Simulation summary

Compound & Symmetry & Theory & Result \\
\hline
Ba$_3$Ca$_3$Bi$_2$SbH$_3$ & R32 & DFT (PBEsol) & unit cell volume (hexagonal axes, Z = 3) 1005 Å³ \\
Au$_4$InSnBi$_2$ & Imma & DFT (r2SCAN) & unit-cell volume (32 atoms) 772.8 Å³ \\